Task: estimate the DFT-r2SCAN result for La$_{2}$Zn$_{5}$Sn (Cmcm, no. 63).
Answer: N(E$_{F}$) including spin-orbit coupling 0.47 per eV per atom

Q: What does r2SCAN+rVV10 and r2SCAN give for Ag$_{2}$GaSbSe$_{4}$ (I$\bar{4}$, no. 82)?
A: The dominant Raman mode frequency is 154 cm⁻¹, the strongest Raman peak area as % of total spectral area is 37, the scattering efficiency of the strongest Raman line is 5200 ×10⁻⁹ per cm per sr, the total Raman scattering efficiency is 14000 ×10⁻⁹ per cm per sr and the average high-frequency dielectric constant ε$_{∞}$ is 9.31.

Task: estimate the DFT-r2SCAN result for VAu$_{2}$ (Cmcm, no. 63) (-0.5% equibiaxial strain in (001)).
Answer: magnetization M 0.00 μB/atom

Q: What does r2SCAN+rVV10 give for Y5SbTe5 (C2/m)?
A: The single-crystal elastic constant C11 is 104 GPa, the single-crystal elastic constant C12 is 14.1 GPa, the single-crystal elastic constant C13 is 33.6 GPa, the single-crystal elastic constant C22 is 148 GPa, the single-crystal elastic constant C23 is 14.8 GPa and the single-crystal elastic constant C33 is 107 GPa.

Q: What does r2SCAN with HSE06 band edges give for W3Pb on amorphous Al2O3 (remark: a learned potential made the glass; doubtful)?
A: The Schottky barrier Φ$_{p}$ is 4.068 eV.

Q: What does DFT-HSE06 give for In$_{2}$Sn$_{2}$S$_{5}$ (C2/m, no. 12)?
A: The calculated VBM–CBM gap is 0.85 eV.

Q: What does DFT-PBEsol give for a Zn dopant on a Pd site (next to 4 Hf and 8 Pd) in HfPd$_{6}$Al (P4/mmm, no. 123) (sublattice concentration 1/24) (remark: doubtful)?
A: The ΔE$_{sub}$ is -0.09 eV.

Task: estimate the DFT-r2SCAN result for PtAg$_{6}$Au (P4/mmm, no. 123).
Answer: N(E$_{F}$) including spin-orbit coupling 0.22 per eV per atom

Q: What does r2SCAN+rVV10 give for C$_{8}$H$_{8}$F$_{6}$N$_{2}$O$_{4}$S$_{2}$ (Cc, no. 9)?
A: The energy above the ground-state hull is 326 meV atom⁻¹, the E$_{coh}$ is 4.46 eV/atom and the crystallographic density D$_{x}$ is 1.93 g cm⁻³.

Q: What does DFT-r2SCAN give for In substituting for Ga in Ti6Ga2P (P-62m) (1 in 6)?
A: The unit-cell edge length a is 6.993 Å, the unit-cell parameter c is 3.434 Å, the average nearest-neighbor distance at the 9-coordinate dopant site is 2.791 Å and the ΔV/V (per-atom volumes) is 1.758 %.

Q: What does r2SCAN+U give for Li$_{2}$CuP$_{4}$O$_{12}$ (P$\bar{1}$, no. 2)?
A: The magnetization M is 0.05 μB/atom.

Q: What does DFT-r2SCAN give for NaCeBe2H8 (R-3)?
A: The average net Bader charge per Na atom is 0.88 e, the average net Bader charge per Ce atom is 1.93 e, the average net Bader charge per Be atom is 1.61 e and the average net Bader charge per H atom is -0.76 e.

Task: estimate the DFT-HSE06 result for neutral Al on the Pt site (next to 2 Al, 1 Ge, 4 Pt and 4 Sc) in Sc$_{2}$Pt$_{4}$AlGe (Amm2, no. 38) (calculated in a cell of 24 atoms).
Answer: average DOS within approximately ±0.4 eV of the Fermi level 0.242 states/eV per atom

Task: estimate the r2SCAN+rVV10 with HSE06 band edges result for the orthorhombic TcP$_{3}$ (100)/trigonal MgAl$_{2}$C$_{2}$ (10$\bar{1}$1) heterojunction.
Answer: E$_{v}$(TcP$_{3}$) - E$_{v}$(MgAl$_{2}$C$_{2}$) 0.763 eV and E$_{c}$(TcP$_{3}$) - E$_{c}$(MgAl$_{2}$C$_{2}$) -0.813 eV

Q: What does r2SCAN+rVV10 give for Ag$_{2}$(SO$_{4}$)F (C2, no. 5)?
A: The 4d-projected electron count per Ag site in the occupied bands is 9.7, the barycentre of the filled part of the Ag 4d band referenced to the Fermi energy is -2.29 eV, the 3p-projected electron count per S site in the occupied bands is 1.2, the barycentre of the filled part of the S 3p band referenced to the Fermi energy is -7.41 eV, the 2p-projected electron count per O site in the occupied bands is 4.9 and the barycentre of the filled part of the O 2p band referenced to the Fermi energy is -4.32 eV.

Task: estimate the a dielectric-dependent hybrid+SOC result for the interface of CaZrO$_{3}$ with NaSbO$_{3}$, coherently strained to (001)-oriented SrTiO$_{3}$.
Answer: E$_{v}$(CaZrO$_{3}$) - E$_{v}$(NaSbO$_{3}$) 0.489 eV, calculated energy gap of CaZrO$_{3}$ 6.23 eV and calculated energy gap of NaSbO$_{3}$ 3.31 eV

Task: estimate the DFT-r2SCAN result for Hf$_{2}$IrAl$_{8}$ (P4/mmm, no. 123) (remark: metallic, and in good metals electrons carry most of the heat).
Answer: bulk modulus divided by modulus of rigidity 1.64, compressional wave velocity 5.69 km s⁻¹, transverse sound velocity 3.30 km s⁻¹, mean sound velocity v$_{m}$ 3.66 km s⁻¹, Debye temperature (Θ$_{D}$) 425 K and minimum lattice thermal conductivity κ$_{min}$ 1.0 W m-1 K-1

Task: estimate the DFT-r2SCAN result for Pd$_{2}$Ag$_{3}$Au$_{4}$ (C2/m, no. 12).
Answer: heat of formation -0.12 eV/atom

Task: estimate the DFT-r2SCAN result for La$_{5}$Ir$_{2}$Sb (I4/mcm, no. 140).
Answer: net spin magnetic moment including spin–orbit interaction 0.43 μB per formula unit

Task: estimate the DFT-r2SCAN result for YNiIrGe2 (I-4m2).
Answer: 4d-projected electron count per Y site in the occupied bands 2.1, barycentre of the filled part of the Y 4d band referenced to the Fermi energy -2.92 eV, 3d-projected electron count per Ni site in the occupied bands 8.8, barycentre of the filled part of the Ni 3d band referenced to the Fermi energy -2.39 eV, 5d-projected electron count per Ir site in the occupied bands 8.1 and barycentre of the filled part of the Ir 5d band referenced to the Fermi energy -3.41 eV

Task: estimate the r2SCAN with HSE06 band edges result for Ge on Si's site in 4H-SiC (P63mc) (site 2b at 1/3 2/3 0.25, in the growth that favours it most).
Answer: formation energy with the Fermi level at midgap 0.84 eV

Task: estimate the DFT-r2SCAN result for BaCuF$_{4}$ (Cmc2$_{1}$, no. 36) (evaluated at temperature T = 300 K).
Answer: cubic anharmonicity of the forces at classical thermal amplitudes as a percentage of the harmonic term 22, percentage of the inverse lifetime of heat-carrying phonons due to four-phonon collisions 12 and percentage contribution of tunneling to thermal conductivity 31

Q: What does r2SCAN+U give for Cr(Se$_{2}$O$_{5}$)(HSeO$_{3}$) (P2$_{1}$/c, no. 14)?
A: The average net Bader charge per Cr atom is 1.94 e, the average net Bader charge per H atom is 0.65 e, the average net Bader charge per Se atom is 2.12 e and the average net Bader charge per O atom is -1.12 e.

Task: estimate the DFT-r2SCAN result for La2MgPdO6 (P21/c) (at 300 K).
Answer: median mean free path of heat-carrying phonons 56 nm, κ-weighted median phonon speed 3.0 km s⁻¹ and median lifetime of heat-carrying phonons 17 ps